First-principles data

Zr<sub>3</sub>Ir<sub>2</sub>PdGaAl<sub>2</sub> (Amm2), on the lattice of Ti3Ir2PdGaAl2
functional: GGA-PBEsol
power reflection coefficient at 589 nm: 53.87 %
index of refraction at 589 nm: 3.851
extinction coefficient k at 589 nm: 3.140
index of refraction at 193 nm: 1.831
extinction coefficient k at 193 nm: 2.735

In<sub>3</sub>CuO (P4/mbm)
functional: r²SCAN-L
power reflection coefficient at 589 nm: 67.25 %
index of refraction at 589 nm: 2.018
extinction coefficient k at 589 nm: 3.942
index of refraction at 193 nm: 0.808
extinction coefficient k at 193 nm: 1.701